Simulation summary

crystal	space group	functional	ΔHf [eV atom⁻¹]
TaNbFe2	P4/mmm, no. 123	DFT-r2SCAN	0.01